DFT results

Calculations on Ba2Au6Sn3 (P-62m) with DFT (r2SCAN) yield a N(EF) with SOC of 0.45 per eV per atom.